First-principles data

When the 193Ir Mössbauer resonance in SrFeIrP<sub>2</sub> in No. 119 is calculated with r2SCAN meta-GGA, the Ir Mössbauer isomer shift with respect to iridium metal is 0.04 mm/s. When Cs<sub>2</sub>KPa<sub>3</sub>S<sub>8</sub> in No. 8 is calculated with r2SCAN+rVV10, the net spin moment with SOC is 1.74 μB per formula unit. We ran r2SCAN meta-GGA on the Sn-vacancy pair (SnIn–VZn) in InGaZnO<sub>4</sub> in No. 10 (long-range-ordered alloy) (remark: Sn_In–v_Zn can rearrange into a lower defect) and found that its metastable (0/-) CTL above the VBM is 0.22 eV. When VAu<sub>2</sub> in No. 71 (evaluated at temperature T = 300 K) is calculated with r2SCAN meta-GGA, the cubic force at classical thermal amplitudes (% of harmonic) is 20, the % of heat-carrying phonon scattering from 4ph processes is 15 and the wave-like tunneling share of κ<sub>L</sub> in percent is 0.00.